| formula | space group | method | result |
|---|---|---|---|
| CoAl6 | R-3m | EAM (force field) | volume of the conventional unit cell (hexagonal axes) 331.8 Å³; number of atoms in the cell 21 |
| perovskite KZnF3 | Pm-3m, no. 221 | WC | volume of the conventional unit cell (Z = 1) 66.70 Å³ |
| ordered Hf0.5Zr0.5O2 | Cmmm, no. 65 | SevenNet-l3i5+D3(BJ) (machine-learned potential) | volume of the conventional unit cell 154.3 Å³; number of atoms in the cell 12 |
| rhombohedral graphite (C) | - | optB88-vdW | volume of the conventional unit cell (hexagonal axes) 52.43 Å³; number of atoms in the cell 6 |
| Hf3NbN4 | P2/m | DFT (PBE) | volume of the conventional unit cell 91.67 Å³; number of formula units Z 1 |
| Y5Te7 | C2/m, no. 12 | r2SCAN meta-GGA | volume of the conventional unit cell (Z = 2) 776.2 Å³ |
| ordered In0.25Al0.75Sb0.5As0.5 | P1, no. 1 | HSE06 hybrid DFT | volume of the conventional unit cell 436.8 Å³; number of atoms in the cell 16; volume per atom 27.30 Å³ |
| Be4TeO3 | P-43m, no. 215 | SCAN+rVV10 | volume of the conventional unit cell 82.56 Å³; number of formula units Z 1; volume per atom 10.32 Å³ |
| HfTiC | R3m, no. 160 | DFT (PBEsol) | volume of the conventional unit cell (hexagonal axes) 129.3 Å³; number of atoms in the cell 9; volume per atom 14.37 Å³ |
| Cd2SSe | R-3m | DFT (PBEsol) | volume of the conventional unit cell (hexagonal axes) 252.5 Å³; number of formula units Z 3 |
| PbZrO3 | P21/c, no. 14 | r2SCAN meta-GGA | volume of the conventional unit cell (20 atoms) 300.3 Å³ |
| Ag3PO4 | I-42m | SevenNet-0 (machine-learned potential) | volume of the conventional unit cell 239.4 Å³; number of atoms in the cell 16 |
| Ca3(BO3)As | P63/mmc | r2SCAN meta-GGA | volume of the conventional unit cell 269.9 Å³; number of formula units Z 2 |
| Sc2RhPt | P4/mmm | HSE06 hybrid DFT | volume of the conventional unit cell (Z = 1) 68.49 Å³ |
| LiYbRhSb | F-43m, no. 216 | DFT (PBEsol) | volume of the conventional unit cell (16 atoms) 281.8 Å³ |
| NaAuPbSe2 | P2/c, no. 13 | SevenNet-l3i5 (machine-learned potential) | volume of the conventional unit cell (10 atoms) 287.4 Å³; volume per atom 28.74 Å³ |